Simulation summary

With PBEsol, we obtain for MgCu2Ga (P4/mmm) (+2.4% shear strain between [100] and [001]) (remark: without LO-TO splitting) a highest phonon wavenumber at q = 0 (without LO–TO splitting) of 308 cm⁻¹.
Calculations on Sn$_3$Se$_2$S$_2$ (C2/m) with r2SCAN+rVV10 yield a Bader volume averaged over Sn sites of 20.3 Å³, a Bader volume averaged over Se sites of 32.4 Å³ and a Bader volume averaged over S sites of 27.0 Å³.
With PBEsol, we obtain for Zn substituting for W in 2H-WTe2 (P63/mmc) (1 in 8) (remark: doubtful: the moment doesn't fit the electron count, so bands are partly filled on this k-mesh) a total spin moment m$_s$ of the cell of 1.781 Bohr magnetons and a largest local spin magnetic moment μ$_{spin}$ of 0.558 Bohr magnetons.
Calculations on Ca2Rh4InSn3 (P-4m2) with r2SCAN yield a shear modulus G of 23.7 GPa, a Young's modulus E of 66.1 GPa, a lateral contraction ratio ν of 0.39, a crystallographic density D$_x$ of 7.51 g/cm^3, a bulk modulus −V(∂P/∂V) of 103 GPa and a universal anisotropic index of 0.43.
Calculations on Ag$_2$ZnSnTe$_2$S$_2$ (Fmm2) with r2SCAN+rVV10 yield a nearest-neighbour bond length d(Zn–S) of 2.37 Å, a nearest-neighbour bond length d(Sn–S) of 2.49 Å, a nearest-neighbour bond length d(Ag–S) of 2.51 Å and a nearest-neighbour bond length d(Zn–Te) of 2.64 Å.
Calculations on K$_2$Sn$_2$S$_5$ (C2/c) with r2SCAN yield a ΔE$_f$ of -0.92 eV per atom.
Calculations on Zn2CdPb4STe6 (Cm) (on the lattice of Zn2CdHg4STe6) with r2SCAN yield an average nearest-neighbor distance of 2.761 Å and an avg. NN distance at the Pb site (4 neighbors) of 3.085 Å.
With r2SCAN + spin-orbit coupling, we obtain for ordered PtSe$_{0.5}$S$_{0.5}$ (P-4m2) (remark: The undoped crystal's own electrons and holes change the coefficient by 10 μV/K or more up to 10¹⁹ per cm³ at 600 K and up to 10²⁰ at 900 K, and the second set's often at heavier doping and lower temperature too. Those values hang on the gap, and on giving electrons and holes the same relaxation time. r2SCAN usually makes a gap too narrow. HSE06 gives these bands a gap of 1.38 eV) a 300 K conductivity-to-relaxation-time ratio (undoped) of 0.00029 ×10¹⁸ per Ω m s, a 600 K conductivity-to-relaxation-time ratio (undoped) of 0.077 ×10¹⁸ per Ω m s and a 900 K conductivity-to-relaxation-time ratio (undoped) of 0.72 ×10¹⁸ per Ω m s.